At the r2SCAN level, FeGe2 in I4/mcm (+3% shear strain between [110] and [001]) shows a mean density of states in a window of roughly ±0.2 eV centred on EF of 0.403 states/eV per atom, a spin polarization around the Fermi energy of -8.56 % and a maximum atom-resolved spin moment of 1.957 μ_B. Experimentally, unstrained FeGe2 (I4/mcm) has an ordered moment of 1 μB (for Fe, 4.2 K, approximate).
At the r2SCAN level, orthorhombic YLu2TaO7 in Cmcm, No. 63 shows an atomic volume of 13 A^3/atom.
According to MGGAC, orthorhombic Pt3FeNi4 in Pmm2, No. 25 has a mean density of states in a window of roughly ±0.2 eV centred on EF of 0.652 states/eV per atom, a spin polarization around the Fermi energy of -55.18 % and a maximum atom-resolved spin moment of 3.261 μ_B.
At the HSE06 level, CsAuAl2Br8 in R-3 shows a calculated bandgap of 3.3 eV.
According to r²SCAN+U, rhombohedral RbTl2V3F12 in R-3m, No. 166 has a magnetic moment on the vanadium atom of 1.51 μ_B.
At the r²SCAN+rVV10 level, R-3m RbLuSe2(10-11) on Pna21 MgSiN2(100) shows a work of separation (WoS) of 0.73 J/m^2, a shortest nearest-neighbour distance across the interface of 2.12 angstrom and an interface dipole Δ of -0.87 eV.
At the r2SCAN level, Ag2BiSnSe4 in R3m shows a real part of the dielectric function at 633 nm of 19 and an Im(ε) at 633 nm of 25.
At the LDA level, GaAlSeS in P3m1 shows a lowest optical-branch frequency at the BZ center (negative for an imaginary mode) of 73.74 cm⁻¹.
At the r²SCAN+SOC level, trigonal KPbInBr6 in P-31c, No. 163 shows a spin splitting ΔEVB of 0.00 meV, a valence-band spin-splitting coefficient α of 0.00 eV Å, a conduction band spin-splitting energy of 0.00 meV and a conduction band spin splitting parameter αc of 0.00 eV Å.
At the HSE06 level, the H interstitial in orthorhombic InAsS3 in Cmc21, No. 36 shows a (+1/-1) charge transition level above the VBM of 1.05 eV and a (+1/-1) charge transition level below the CBM of 0.45 eV.
At the HSE06 level, rhombohedral CuZrNS in R-3m, No. 166 shows a calculated bandgap of 0.5 eV.
According to r²SCAN+SOC, the (110) surface of Y4HfN5 in I4/m (16.0 Å film) has a WF of 1.9 eV.
According to r2SCAN, orthorhombic ScRhAl in Pnma, No. 62 has an EFG tensor eigenvalue Vzz for Sc of 1.41 ×10²¹ V/m², an EFG asymmetry (Sc) of 0.37, a magnitude of the Sc quadrupole coupling constant of 7.50 MHz, a highest NQR transition frequency for Sc of 1.58 MHz, an EFG tensor eigenvalue Vzz for Rh of 9.32 ×10²¹ V/m² and an EFG asymmetry (Rh) of 0.28.
According to r²SCAN+U, LiCaCrF6 in P-31c has a band gap pressure coefficient of 14.1 meV/GPa, a calculated derivative of the band gap with respect to ln V of -1.00 eV, a calculated derivative of the smallest direct gap with respect to ln V of -1.03 eV, a logarithmic volume derivative of the magnetic moment of 0.03 and a modulus of hydrostatic compression of 70.6 GPa.
At the r2SCAN level, rhombohedral ZrRh4Al3 in R-3m, No. 166 shows a L* (CIELAB colour) of 74, a CIE 1976 a* coordinate of 1, a CIELAB b* of 7 and a CIELAB chroma C* of 7.
According to r²SCAN+rVV10, monoclinic LaYIrO5 in C2/m, No. 12 has a D_calc of 7.32 g/cm³, an E_hull (compound itself excluded from the hull) of 51 meV atom⁻¹, a cohesive energy of 6.54 eV/atom and a DOS(EF) of 0.12 per eV per atom.
According to r²SCAN+SOC, tetragonal La2Cu2O2SeS in P4mm, No. 99 has an undoped conductivity σ divided by scattering time τ at 900 K of 7.4e-05 ×10¹⁸ per Ω m s.
At the LDA level, L10 NiFe in P4/mmm (-1.5% uniaxial strain along [100]) shows a mean density of states in a window of roughly ±0.2 eV centred on EF of 0.861 states/eV per atom, a spin polarization around the Fermi energy of 3.02 %, a maximum atom-resolved spin moment of 2.226 μ_B, a strain energy of 2.764 meV atom⁻¹ and a σ (uniaxial, tension positive) of -5.772 GPa. When unstrained Fe0.5Ni0.5 (alloy, Fm-3m) is measured, the ordered moment is 2.6 μB (for Fe, neutron diffraction and magnetometry).
According to r²SCAN+rVV10, tetragonal La4SbTe3 in I4/mmm, No. 139 has a maximum ρλ over the transport axes of 21.0 ×10⁻¹⁶ Ω m².
According to r2SCAN, the (0 1 0) face of orthorhombic RbOH in Cmc21, No. 36 (terminated by H over O) has a shift of the outer H atoms toward the vacuum, relative to the slab midplane of 0.12 angstrom.
At the r²SCAN+U+rVV10 level, trigonal Cr3SBr4Cl3 in P3m1, No. 156 shows a per-atom electron population of the occupied Cl(3p) states of 5.4 and a band center ε_3p − E_VBM of occupied Cl states of -2.73 eV.
According to r2SCAN, Y2TiPd3Ga4 in P-4m2 has a DOS(EF) of 0.62 per eV per atom.
According to r2SCAN, orthorhombic La4RuSn8 in Pmm2, No. 25 has a per-atom electron population of the occupied La(5d) states of 2.2, an occupied La 5d band centre relative to EF of -1.91 eV, a per-atom electron population of the occupied La(4f) states of 0.1, an occupied La 4f band centre relative to EF of -1.25 eV, a per-atom electron population of the occupied Ru(4d) states of 7.6 and an occupied Ru 4d band centre relative to EF of -1.98 eV.
At the RPA@r²SCAN level, monoclinic Cr3FeCo4 in P2/m, No. 10 shows a formation energy per atom of 0.1 eV/atom.
At the r²SCAN+rVV10 level, triclinic (H3O)Na3(UO2)2(SeO3)4·H2O in P-1, No. 2 shows an average partial charge on sodium by Bader partitioning of 0.90 e, an average partial charge on uranium by Bader partitioning of 3.07 e, an average partial charge on hydrogen by Bader partitioning of 0.65 e, an average partial charge on selenium by Bader partitioning of 2.08 e and an average partial charge on oxygen by Bader partitioning of -1.13 e.
At the r2SCAN level, orthorhombic PdPt2Cu2 in Cmmm, No. 65 shows an electronic density of states N(EF) with SO coupling of 0.81 per eV per atom.
At the r2SCAN level, orthorhombic CaLaZn4 in Imm2, No. 44 (remark: without LO-TO splitting) shows a highest optical phonon frequency at Γ of 182 cm⁻¹.
According to PBEsol, wurtzite MgTe ([11-20] axis strained uniaxially by -1%) has a strain energy of 0.336 meV atom⁻¹ and a σ (uniaxial, tension positive) of -0.324 GPa.
According to r²SCAN+U, triclinic Ca5Cr3O13 in P1, No. 1 has a modulus of rigidity (G) of 30.7 GPa, an E of 80.6 GPa, a Poisson's ratio σ of 0.31, a D_calc of 3.31 g/cm³, a modulus of hydrostatic compression of 68.8 GPa and an AU of 0.33.
According to r2SCAN, tetragonal CuCoAlSe4 in P4122, No. 91 has a magnetic moment of 0.0 μB/atom.
According to r2SCAN, Sc6CoGa2 in P-62m has an average interband ε₂ between 800 and 2500 nm of 26.
According to TPSS, cubic HfMnCoRh in F-43m, No. 216 has a magnetic moment of 1.3 μB/atom.